DFT results

According to r²SCAN, PrFe4B4 in P42/n, #86 has a largest sphere-integrated spin magnetic moment (4f moments omitted) of 1.85 Bohr magnetons and a stabilization energy of the best altermagnetic state over the best competing magnetic state of -82 meV per magnetic atom.